Computed values

compound	symmetry	case	functional	remark	result
ZnS(100) [F-43m] on top of TiP2S6(100) [Fdd2]	-	-	r2SCAN+rVV10	-	work of separation W_sep 0.17 J/m2; minimum atom–atom distance between film and substrate 2.43 angstrom; interface dipole potential 0.58 eV
MnS2	P63mc	-	r2SCAN+rVV10	-	calculated direct band gap 0.55 eV
MgHg2S3	No. 44	point defect Hg_S, Wyckoff 4d, x = 0, y = 0.16, z = 0.25	r2SCAN+rVV10 with HSE06 band edges	From another starting structure this defect rearranged the whole cell, so a lower form exists, its energies are upper limits, and its levels may be wrong	charge-state transition level (2+/0) referenced to the VBM 1.39 eV; charge-state transition level (2+/0) under the CBM 0.15 eV
HfCo8	I4/mmm	-	DFT-PBEsol	-	mean atomic volume 11 Å³ per atom